First-principles data

- Mg$_{2}$MnAl$_{2}$V$_{3}$O$_{2}$(PO$_{4}$)$_{4}$(OH)F in P1: r2SCAN+U (remark: the magnetic order is undecided) maximum magnetic moment on an individual atom 3.87 μ_B, saturation magnetization 0.12 T, E(lowest non-FM order) − E(FM) -56 meV per magnetic atom
- NaCo2InIr2S8 in P-1: r2SCAN+rVV10 maximum magnetic moment on an individual atom 1.93 μ_B, saturation magnetization 0.00 T, E(lowest non-FM order) − E(FM) -44.4 meV per magnetic atom
- Fe$_{7}$Ga in Im$\bar{3}$m: DFT-r2SCAN maximum magnetic moment on an individual atom 2.75 μ_B, saturation magnetization 2.20 T, unsigned degree of spin polarisation at E$_{F}$ 29 %, E(lowest non-FM order) − E(FM) 162 meV per magnetic atom
- U$_{2}$PdGa$_{3}$ in Cm: DFT-r2SCAN maximum magnetic moment on an individual atom 2.50 μ_B, saturation magnetization 0.00 T, unsigned degree of spin polarisation at E$_{F}$ 0.00 %, E(lowest non-FM order) − E(FM) -24 meV per magnetic atom
- La2MnIrN4 in C2/c: DFT-r2SCAN (remark: the magnetic order is undecided) maximum magnetic moment on an individual atom 1.84 μ_B, saturation magnetization 0.20 T, unsigned degree of spin polarisation at E$_{F}$ 74 %, E(lowest non-FM order) − E(FM) 2 meV per magnetic atom
- Mg$_{2}$TaO$_{4}$ in I4$_{1}$/amd: DFT-r2SCAN (remark: the magnetic order is undecided) maximum magnetic moment on an individual atom 0.28 μ_B, saturation magnetization 0.00 T
- LaRuSiO5 in P-1: DFT-r2SCAN maximum magnetic moment on an individual atom 1.00 μ_B, saturation magnetization 0.00 T, E(lowest non-FM order) − E(FM) -4 meV per magnetic atom
- WB6C6N6 in R-3: DFT-r2SCAN maximum magnetic moment on an individual atom 0.05 μ_B, saturation magnetization 0.00 T, unsigned degree of spin polarisation at E$_{F}$ 0.00 %
- Mn$_{2}$Co$_{2}$Al$_{7}$ in C2/m: DFT-r2SCAN maximum magnetic moment on an individual atom 2.65 μ_B, saturation magnetization 0.00 T, unsigned degree of spin polarisation at E$_{F}$ 0.00 %, E(lowest non-FM order) − E(FM) -25 meV per magnetic atom
- Co$_{8}$Ga$_{7}$Ge$_{5}$ in P3m1: DFT-r2SCAN (remark: the magnetic order is undecided) maximum magnetic moment on an individual atom 0.44 μ_B, saturation magnetization 0.00 T, unsigned degree of spin polarisation at E$_{F}$ 0.00 %, E(lowest non-FM order) − E(FM) 0.0 meV per magnetic atom
- NdMnN$_{2}$ in Pmmn: DFT-r2SCAN (remark: 4f moments left out) maximum magnetic moment on an individual atom 2.90 μ_B, saturation magnetization 0.00 T, E(lowest non-FM order) − E(FM) -245 meV per magnetic atom
- LaF in P4$_{2}$/m: DFT-r2SCAN (remark: the magnetic order is undecided) maximum magnetic moment on an individual atom 0.05 μ_B, saturation magnetization 0.03 T
- LiCoBr$_{2}$F in P2$_{1}$/m: r2SCAN+U (remark: the magnetic order is undecided) maximum magnetic moment on an individual atom 2.67 μ_B, saturation magnetization 0.18 T, E(lowest non-FM order) − E(FM) 0.0 meV per magnetic atom
- ErFeC$_{2}$ in Amm2: DFT-r2SCAN (remark: 4f moments left out) maximum magnetic moment on an individual atom 1.63 μ_B, saturation magnetization 0.00 T, unsigned degree of spin polarisation at E$_{F}$ 0.00 %, E(lowest non-FM order) − E(FM) -6 meV per magnetic atom
- BaIr$_{2}$O$_{5}$ in R$\bar{3}$m: DFT-r2SCAN maximum magnetic moment on an individual atom 0.54 μ_B, saturation magnetization 0.00 T
- Zr$_{2}$CoNi$_{6}$ in C2/m: DFT-r2SCAN (remark: the magnetic order is undecided) maximum magnetic moment on an individual atom 1.48 μ_B, saturation magnetization 0.23 T, unsigned degree of spin polarisation at E$_{F}$ 28 %, E(lowest non-FM order) − E(FM) 1 meV per magnetic atom